formula; space group; case; experiment; functional; remark; result
MgZn2O3; I-4m2; +4.5% uniaxial strain along [001]; -; PBE+D3(BJ); -; orientationally averaged effective hole mass (harmonic average) 0.681 m_e
rock-salt MgSe; Fm-3m; +3% uniaxial strain along [110]; -; PBE; -; "orientationally averaged effective hole mass (harmonic average) 0.339 m_e; E_strain 6.099 meV/atom; stress along the uniaxial loading direction (positive for tension) 2.974 GPa"
tetragonal Ba2 Hf1 O6 Pb1; P4/mmm; -; -; PBE; doubtful: the gap is so narrow that the bands may be inverted; orientationally averaged effective hole mass (harmonic average) 1.683 m_e
hexagonal Ba2 H3 N1 O6; P-62m; +1% [0001] uniaxial strain; -; PBEsol; -; "orientationally averaged effective hole mass (harmonic average) 1.298 m_e; E_strain 0.190 meV/atom; stress along the uniaxial loading direction (positive for tension) 0.769 GPa"
rhombohedral ordered AlP0.5As0.5; R3m; -; -; LDA; -; orientationally averaged effective hole mass (harmonic average) 0.305 m_e
tetragonal Ba1 O6 Pb1 Ti2; I4mm; -; -; PBEsol; -; orientationally averaged effective hole mass (harmonic average) 0.853 m_e
rhombohedral magnesium cyanamide; R-3m; -; -; r²SCAN; -; orientationally averaged effective hole mass (harmonic average) 1.168 m_e
orthorhombic Al1 As6 Ga5; C222; -; -; PBE; -; "orientationally averaged effective hole mass (harmonic average) 0.068 m_e; VRH shear modulus G 39.75 GPa; Young's modulus E in the Hill approximation 98.65 GPa"
α-B; R-3m; -; B (β-rhombohedral, R-3m): hole mass 1.8 m_e; LDA; -; orientationally averaged effective hole mass (harmonic average) 0.288 m_e
rhombohedral C1 In1 Nb1 S1; R3m; -; -; r²SCAN; -; orientationally averaged effective hole mass (harmonic average) 0.240 m_e
HfWO5; Pmc21; -; -; PBE; doubtful; orientationally averaged effective hole mass (harmonic average) 4.959 m_e
tetragonal Ba2 O6 Pb1 Zr1; I4/m; under biaxial strain of +1.6% in the (001) plane, other dimensions fixed; -; r²SCAN; doubtful; orientationally averaged effective hole mass (harmonic average) 1.480 m_e
cubic ceria; -; under biaxial strain of +1.5% in the (001) plane, other dimensions fixed; -; PBEsol; doubtful; orientationally averaged effective hole mass (harmonic average) 1.405 m_e
3C-silicon carbide; -; -1.6% [110] uniaxial strain; unstrained SiC (3C, F-43m): hole mass 0.45 m_e; optB88-vdW; -; "orientationally averaged effective hole mass (harmonic average) 0.515 m_e; E_strain 3.975 meV/atom; stress along the uniaxial loading direction (positive for tension) -7.715 GPa"
tetragonal In1 N4 Sc2 Y1; I-4m2; under biaxial strain of -1% in the (001) plane; -; PBE; doubtful; orientationally averaged effective hole mass (harmonic average) 0.376 m_e
monoclinic ordered Mg0.25Zn0.75O; Pm; under biaxial strain of +0.75% in the (010) plane; -; PBEsol; -; "orientationally averaged effective hole mass (harmonic average) 0.618 m_e; E_strain 0.795 meV/atom; half-trace of the in-plane stress tensor (compression negative) 1.623 GPa"